Simulation summary

r2SCAN+U predicts that AgCoCl4 in P2/m, monoclinic has a net magnetic moment of 0.00 μB per atom.

r2SCAN+rVV10 predicts that Y2H3S in P4/nmm, tetragonal has a net magnetic moment of 0.04 μB per atom.

r2SCAN+rVV10 gives FeCl3 in P-1, triclinic a net magnetic moment of 0.00 μB per atom.

DFT-PBEsol predicts that CsAgPo in P4/nmm, tetragonal has a net magnetic moment of 0.00 μB per atom.

optB86b-vdW predicts that Li2PbI4 in P3m1, trigonal has a net magnetic moment of 0.00 μB per atom.

r2SCAN+rVV10 gives PbSnS2 in P2_1, monoclinic a net magnetic moment of 0.00 μB per atom.

r2SCAN+rVV10 predicts that NiCoTa2Te2 in R3m, rhombohedral (remark: the magnetic order is undecided) has a net magnetic moment of 0.17 μB per atom.

r2SCAN+rVV10 gives Pb2O(OH)I in C2/m a net magnetic moment of 0.00 μB per atom.

DFT-PBE gives La2PtI2 in P-3m1, trigonal a net magnetic moment of 0.00 μB per atom.

DFT (r2SCAN) gives CsTlC4O4 in Cm, monoclinic a net magnetic moment of 0.00 μB per atom.

DFT (r2SCAN) predicts that LaEuNi4P4 in P4/mmm, tetragonal has a net magnetic moment of 0.00 μB per atom.

r2SCAN+rVV10 predicts that AlSbO3 in P-31m, trigonal has a net magnetic moment of 0.00 μB per atom.

DFT-PBE predicts that BaB2O3F2 in R32, rhombohedral has a net magnetic moment of 0.00 μB per atom.

r2SCAN+rVV10 predicts that TlBiS2 in R-3m, rhombohedral has a net magnetic moment of 0.00 μB per atom.

DFT (r2SCAN) predicts that EuGa2Te4 in Cccm, orthorhombic has a net magnetic moment of 1.00 μB per atom.

DFT (r2SCAN) predicts that MoP2 in Cmc2_1, orthorhombic has a net magnetic moment of 0.00 μB per atom.

r2SCAN+rVV10 predicts that HoCuS2 in P3m1, trigonal (remark: 4f moments left out) has a net magnetic moment of 0.00 μB per atom.

DFT (r2SCAN) gives ReCo3Si4 in R3, rhombohedral a net magnetic moment of 0.25 μB per atom.

DFT (r2SCAN) predicts that cubic ZrAl3 has a net magnetic moment of 0.00 μB per atom.

r2SCAN+rVV10 predicts that AuSn4 in P4/mcc, tetragonal has a net magnetic moment of 0.00 μB per atom.

DFT (r2SCAN) predicts that YB12 in Fm-3m has a net magnetic moment of 0.00 μB per atom.

DFT-PBE gives TiBe in Pm-3m, cubic a net magnetic moment of 0.00 μB per atom.

r2SCAN+rVV10 gives NeHfCl3 in P6_3/mmc, hexagonal a net magnetic moment of 0.00 μB per atom.

HSEsol predicts that Rb2BiCuCl6 in I4/m, tetragonal has a net magnetic moment of 0.00 μB per atom.